formula & symmetry & case & method & result \\
\hline
tetragonal NiAlCrO$_4$ & P4$_1$ & temp. 600 K & r2SCAN+U & κ$_L$,a 4.6 W/mK; b-axis lattice thermal conductivity 4.6 W/mK; c-axis phonon thermal conductivity k$_{ph}$ 5.3 W/mK \\
cubic Fe$_2$CoNi & Fm$\bar{3}$m & (211) surface & DFT-r2SCAN & work function φ 4.29 eV \\
tetragonal Sn$_5$Sb$_4$As & I4/mmm & - & r2SCAN+rVV10 & heat of formation -0.01 eV atom⁻¹ \\
rhombohedral In$_6$MoO$_{12}$ & R$\bar{3}$ & (10$\bar{1}$1) surface, outermost layer InO$_2$, subsurface In, from the bulk band edges & DFT-HSE06 & surface ionization energy 7.88 eV \\
tetragonal KAc(CN$_2$)$_2$ & I422 & - & DFT-r2SCAN & zz component of the K electric-field-gradient tensor in its principal axis system 2.27 ×10²¹ V/m²; EFG asymmetry (K) 0.00; abs(C$_Q$) for K 3.32 MHz; highest pure quadrupole resonance frequency of potassium 1.66 MHz; zz component of the Ac electric-field-gradient tensor in its principal axis system 2.02 ×10²¹ V/m²; EFG asymmetry (Ac) 0.00 \\
Fm$\bar{3}$m KBr(100) deposited on F$\bar{4}$3m ErAuSn(110), fit 3 & - & - & r2SCAN+rVV10 & work per unit area to separate the interface into two free surfaces 0.543 J/m2; shortest film–substrate distance 2.90 Å; interface dipole potential -1.58 eV \\
tetragonal La$_4$SbTe$_7$ & P$\bar{4}$m2 & - & DFT-PBEsol & mean atomic volume 30.5 A^3/atom \\
tetragonal Eu$_2$H$_2$ICl & P4mm & - & DFT-r2SCAN & mean atomic volume 22.1 A^3/atom \\
rhombohedral Sc$_2$AsSe & R$\bar{3}$m & - & DFT-r2SCAN & elastic shear modulus 58.6 GPa; Young's modulus 144 GPa; Poisson ratio (ν) 0.23; ρ$_{calc}$ 4.94 g/cc; bulk modulus 87.8 GPa; elastic anisotropy index Aᵁ 0.45 \\
rhombohedral Li$_2$PaUO$_6$ & R$\bar{3}$ & - & DFT-r2SCAN & average electron effective mass 6.40 m_e \\
monoclinic Ca$_2$Fe(BO$_3$)$_2$ & C2/m & - & r2SCAN+U & mean atomic volume 10.6 A^3/atom \\
orthorhombic CrFe$_{14}$Ge & Cmmm & - & DFT-r2SCAN & ρλ along the worst axis 16.1 ×10⁻¹⁶ Ω m²; degree of transport spin polarisation 60 % \\